Calculated properties

Within r2SCAN meta-GGA, SrNiPdSn2 in I-4m2 is found to have a Sn 5p electron count per atom (filled states) of 3.1 and a normalized first moment of the occupied Sn 5p projected density of states about EF of -2.73 eV.
C₁₀H₁₃NO₄ in P-1 was studied in r2SCAN+rVV10, where its C 2p electron count per atom (filled states) equals 2.6, its VBM-referenced center of mass of the occupied C 2p partial DOS equals -4.82 eV, its H 1s electron count per atom (filled states) equals 0.7, its VBM-referenced center of mass of the occupied H 1s partial DOS equals -4.68 eV, its O 2p electron count per atom (filled states) equals 4.5 and its VBM-referenced center of mass of the occupied O 2p partial DOS equals -3.31 eV.
W₃Al in Cmmm was studied in r2SCAN meta-GGA, where its W 5d electron count per atom (filled states) equals 5.0, its normalized first moment of the occupied W 5d projected density of states about EF equals -3.13 eV, its Al 3p electron count per atom (filled states) equals 2.3 and its normalized first moment of the occupied Al 3p projected density of states about EF equals -4.28 eV.
LaSc₃Se₆ in P2₁/m was studied in r2SCAN meta-GGA, where its La 5d electron count per atom (filled states) equals 1.8, its La 4f electron count per atom (filled states) equals 0.2, its VBM-referenced center of mass of the occupied La 4f partial DOS equals -1.87 eV, its Sc 3d electron count per atom (filled states) equals 1.6, its Se 4p electron count per atom (filled states) equals 4.7 and its VBM-referenced center of mass of the occupied Se 4p partial DOS equals -2.62 eV.
Rb₂KZnCl₅ in I4/mcm was studied in r2SCAN+rVV10, where its Rb 4p electron count per atom (filled states) equals 6.0, its VBM-referenced center of mass of the occupied Rb 4p partial DOS equals -8.69 eV, its K 3p electron count per atom (filled states) equals 6.0, its VBM-referenced center of mass of the occupied K 3p partial DOS equals -11.89 eV, its Zn 3d electron count per atom (filled states) equals 10 and its VBM-referenced center of mass of the occupied Zn 3d partial DOS equals -5.22 eV.
Np₃CmO₈ in P-1 was studied in r2SCAN+U, where its Np 6d electron count per atom (filled states) equals 1.4, its VBM-referenced center of mass of the occupied Np 6d partial DOS equals -4.56 eV, its Np 5f electron count per atom (filled states) equals 3.7, its VBM-referenced center of mass of the occupied Np 5f partial DOS equals -1.56 eV, its Cm 6d electron count per atom (filled states) equals 1.1 and its occupied Cm 6d band center relative to the VBM equals -3.87 eV.
TaBS in P-3m1 was studied in r2SCAN+rVV10, where its Ta 5d electron count per atom (filled states) equals 3.9, its B 2p electron count per atom (filled states) equals 2.5, its S 3p electron count per atom (filled states) equals 4.3 and its normalized first moment of the occupied S 3p projected density of states about EF equals -3.80 eV.
EuAg₂Al₃ in P6/mmm was studied in r2SCAN meta-GGA, where its Al 3p electron count per atom (filled states) equals 2.4 and its normalized first moment of the occupied Al 3p projected density of states about EF equals -3.22 eV.
Au7Zn2Al2 in Imm2 was studied in r2SCAN meta-GGA, where its Au 5d electron count per atom (filled states) equals 9.7, its normalized first moment of the occupied Au 5d projected density of states about EF equals -5.14 eV, its Zn 3d electron count per atom (filled states) equals 10, its normalized first moment of the occupied Zn 3d projected density of states about EF equals -7.88 eV, its Al 3p electron count per atom (filled states) equals 2.7 and its normalized first moment of the occupied Al 3p projected density of states about EF equals -4.55 eV.
Within r2SCAN meta-GGA, MgPaUO6 in P-31c is found to have a Pa 6d electron count per atom (filled states) of 1.5, a VBM-referenced center of mass of the occupied Pa 6d partial DOS of -4.72 eV, a Pa 5f electron count per atom (filled states) of 1.4, a VBM-referenced center of mass of the occupied Pa 5f partial DOS of -3.48 eV, a U 6d electron count per atom (filled states) of 1.5 and a VBM-referenced center of mass of the occupied U 6d partial DOS of -4.86 eV.
Within r2SCAN meta-GGA, V₃Rh₃Pd₂ in Pmmm is found to have a V 3d electron count per atom (filled states) of 3.8, a normalized first moment of the occupied V 3d projected density of states about EF of -2.04 eV, a Rh 4d electron count per atom (filled states) of 8.3, a normalized first moment of the occupied Rh 4d projected density of states about EF of -3.01 eV, a Pd 4d electron count per atom (filled states) of 9.1 and a normalized first moment of the occupied Pd 4d projected density of states about EF of -3.97 eV.
Within r2SCAN+rVV10, C₁₄H₂₆AuF₆N₁₀Ni₂O₄P in P-1 is found to have a P 3p electron count per atom (filled states) of 0.8, a VBM-referenced center of mass of the occupied P 3p partial DOS of -9.41 eV, an O 2p electron count per atom (filled states) of 4.7, a VBM-referenced center of mass of the occupied O 2p partial DOS of -4.40 eV, a N 2p electron count per atom (filled states) of 3.8 and a VBM-referenced center of mass of the occupied N 2p partial DOS of -5.40 eV.